First-principles data

| Formula | Space group | Theory | Remark | Result |
|---|---|---|---|---|
| In2Al3P2As3 | C2 | PBEsol | - | cell volume V 473.4 Å³; number of formula units Z 2 |
| LaPd12 | I4/mmm | r2SCAN | - | cell volume V 431.1 Å³; number of atoms in the cell 26; volume per atom 16.58 Å³ |
| Ir8SiGe3 | Pm | r2SCAN | - | cell volume V 168.7 Å³; number of formula units Z 1; volume per atom 14.05 Å³ |
| K2SnGeCl6 | Pm | r2SCAN | - | cell volume V 300.5 Å³; number of atoms in the cell 10 |
| AgSbSe3 | Cmcm | PBEsol | - | cell volume V (Z = 4) 475.6 Å³ |
| Ti2TaC3 | P-3m1 | r2SCAN | - | cell volume V (Z = 1) 63.15 Å³ |
| CrFe2Co | P4/mmm | r2SCAN | - | cell volume V 46.88 Å³; number of formula units Z 1; volume per atom 11.72 Å³ |
| Ba2CuPd3Zn4 | C222 | HSE12s | - | cell volume V 436.1 Å³; number of formula units Z 2 |
| SnPtS2Te2 | P2/m | rVV10 | doubtful: it relaxed to a cell whose proportions differ from the given one's by over 8% | cell volume V 156.2 Å³; number of atoms in the cell 6; volume per atom 26.04 Å³ |
| r-BN | - | rev-vdW-DF2 | - | cell volume V (hexagonal axes, 6 atoms) 53.19 Å³ |
| Mg2BVO6 | R3 | PBEsol | - | cell volume V (hexagonal axes, Z = 3) 284.9 Å³ |
| Hf2RuSi2 | C2/m | r2SCAN | - | cell volume V 328.8 Å³; number of formula units Z 4 |
| Ga2In2AsSb3 | R3m | LDA | - | cell volume V (hexagonal axes) 704.9 Å³; number of atoms in the cell 24 |
| MgLa2 | Cmcm | HSE06 | - | cell volume V 412.9 Å³; number of formula units Z 4; volume per atom 34.41 Å³ |
| Hf3BN | R3m | PBEsol | - | cell volume V (hexagonal axes, Z = 3) 221.3 Å³ |
| PbCaSn2O6 | P4/mmm | r2SCAN+rVV10 | - | cell volume V 131.3 Å³; number of formula units Z 1; volume per atom 13.13 Å³ |
| Pd4PbAs3 | Imm2 | r2SCAN | - | cell volume V 294.2 Å³; number of formula units Z 2 |
| CsCrVCl6 | P3m1 | r2SCAN+U | - | cell volume V 275.8 Å³; number of formula units Z 1 |
| 1T-PdTe2 | - | vdW-DF3-opt2 | - | cell volume V 73.80 Å³; number of atoms in the cell 3; volume per atom 24.60 Å³ |
| La2AlSi | Pmc2_1 | PBEsol | - | cell volume V 210.8 Å³; number of atoms in the cell 8 |
| CaB2SiO6 | R-3 | MACE-MPA-0 (machine-learned potential) | - | cell volume V (hexagonal axes, Z = 3) 290.6 Å³ |
| Cu2Ti2O5 | C2 | r2SCAN | - | cell volume V 442.8 Å³; number of formula units Z 4 |
| Sc5In4Sn | P4/mmm | PET-OMAD-S (machine-learned potential) | - | cell volume V (Z = 1) 215.9 Å³ |
| KCdI3 | Pm-3m | PBEsol | - | cell volume V (Z = 1) 201.8 Å³ |